Computed values

Compound & Symmetry & Theory & Surface energy of the lowest termination of the easiest face at the N-rich limit [J/m²] & Work function of the lowest termination of the easiest face at the N-rich limit [eV] \\
\hline
magnesium titanium nitride MgTi$_{3}$N$_{4}$ & Cmmm & r²SCAN & 1.20 & 2.71 \\